Calculations on C incorporated on the N sublattice (C_N) (site 4 of 4) in Ta4Nb3N7 (P-6m2) (dopant: C, 14.3%) with PBEsol+DMFT yield a largest lasting moment of a d shell in the paramagnet of 0.055 μB and a largest instantaneous moment of a d shell of 1.573 μB. With PBEsol+DMFT, we obtain for YMn2GeSi (I4mm) a largest lasting moment of a d shell in the paramagnet of 1.988 μB and a largest instantaneous moment of a d shell of 2.642 μB. Calculations on TiCrB4 (P6/mmm) (on the lattice of MnCrB4) with PBEsol+DMFT yield a largest lasting moment of a d shell in the paramagnet of 0.430 μB, a largest instantaneous moment of a d shell of 1.907 μB and a mass enhancement of the quasiparticles of 1.340. Calculations on PbSnRu2O6 (R3) with PBEsol+DMFT yield a largest lasting moment of a d shell in the paramagnet of 0.764 μB and a largest instantaneous moment of a d shell of 1.413 μB. With PBEsol+DMFT, we obtain for PtPd (I41/amd) a largest lasting moment of a d shell in the paramagnet of 0.087 μB, a largest instantaneous moment of a d shell of 0.779 μB and a mass enhancement of the quasiparticles of 1.063. Calculations on L12 TaCo3 (Pm-3m) with PBEsol+DMFT yield a largest lasting moment of a d shell in the paramagnet of 0.204 μB, a largest instantaneous moment of a d shell of 1.438 μB and a mass enhancement of the quasiparticles of 1.468. Calculations on Fe5CoGa2 (Pbam) (-1% [100] uniaxial strain) with PBEsol+DMFT yield a largest lasting moment of a d shell in the paramagnet of 1.842 μB and a largest instantaneous moment of a d shell of 2.337 μB. With PBEsol+DMFT, we obtain for KVF2Cl2 (P4/mmm) a largest lasting moment of a d shell in the paramagnet of 1.981 μB and a largest instantaneous moment of a d shell of 2.133 μB. Calculations on In4Co4BiSb3 (P-43m) (+2% strain along [110], no Poisson relaxation) with PBEsol+DMFT yield a largest lasting moment of a d shell in the paramagnet of 0.187 μB, a largest instantaneous moment of a d shell of 1.363 μB and a mass enhancement of the quasiparticles of 1.318. With PBEsol+DMFT, we obtain for Ba incorporated on the Sr sublattice (Ba_Sr) in SrCu2B2O6 (I4/mcm) (on 1 of 4 sublattice sites) (remark: not the ground state) a largest lasting moment of a d shell in the paramagnet of 0.836 μB and a largest instantaneous moment of a d shell of 0.931 μB. With PBEsol+DMFT, we obtain for cubic FeBiO3 (remark: not the ground state) a largest lasting moment of a d shell in the paramagnet of 4.540 μB and a largest instantaneous moment of a d shell of 4.584 μB. With PBEsol+DMFT, we obtain for the (10-11) surface of CoAs2O6 (P-31m) (6.1 Å film) (remark: not the ground state) a largest lasting moment of a d shell in the paramagnet of 2.950 μB and a largest instantaneous moment of a d shell of 2.962 μB. With PBEsol+DMFT, we obtain for NiPd5 (Cmmm) a largest lasting moment of a d shell in the paramagnet of 0.838 μB and a largest instantaneous moment of a d shell of 1.054 μB. Calculations on MoPt2Co (Cmcm) with PBEsol+DMFT yield a largest lasting moment of a d shell in the paramagnet of 0.541 μB, a largest instantaneous moment of a d shell of 1.791 μB and a mass enhancement of the quasiparticles of 1.469. Calculations on VHfTaTe6 (R3) with PBEsol+DMFT yield a largest lasting moment of a d shell in the paramagnet of 2.073 μB and a largest instantaneous moment of a d shell of 2.594 μB. With PBEsol+DMFT, we obtain for SnV4CGe4 (I-4m2) (lattice parameters set to SnSi4CGe4 values) a largest lasting moment of a d shell in the paramagnet of 2.411 μB and a largest instantaneous moment of a d shell of 2.846 μB. Calculations on a neutral Mn interstitial in RbMnO6I (P312) (27-atom cell) with PBEsol+DMFT yield a largest lasting moment of a d shell in the paramagnet of 4.858 μB and a largest instantaneous moment of a d shell of 4.873 μB. Calculations on LaAuMn2 (R3m) with PBEsol+DMFT (remark: not the ground state) yield a largest lasting moment of a d shell in the paramagnet of 3.780 μB and a largest instantaneous moment of a d shell of 3.866 μB. Calculations on IrNi (R-3m) with PBEsol+DMFT yield a largest lasting moment of a d shell in the paramagnet of 0.169 μB, a largest instantaneous moment of a d shell of 1.045 μB and a mass enhancement of the quasiparticles of 1.372. With PBEsol+DMFT, we obtain for ZrMoSe4 (P-6m2) (lattice parameters set to TiMoSe4 values) a largest lasting moment of a d shell in the paramagnet of 0.000 μB and a largest instantaneous moment of a d shell of 1.770 μB. With PBEsol+DMFT, we obtain for Cr3IrN (Pm-3m) a largest lasting moment of a d shell in the paramagnet of 0.565 μB, a largest instantaneous moment of a d shell of 2.096 μB and a mass enhancement of the quasiparticles of 1.535. Calculations on a (100)-oriented surface of CrAs2 (chromium diarsenide) (C2/m) (thickness t = 7.6 Å) with PBEsol+DMFT yield a largest lasting moment of a d shell in the paramagnet of 1.785 μB and a largest instantaneous moment of a d shell of 2.569 μB. Calculations on Fe3Ge (Fm-3m) with PBEsol+DMFT yield a largest lasting moment of a d shell in the paramagnet of 2.402 μB and a largest instantaneous moment of a d shell of 2.646 μB. Calculations on FeIr2Rh (I-4m2) with PBEsol+DMFT yield a largest lasting moment of a d shell in the paramagnet of 1.644 μB, a largest instantaneous moment of a d shell of 2.344 μB and a mass enhancement of the quasiparticles of 2.323.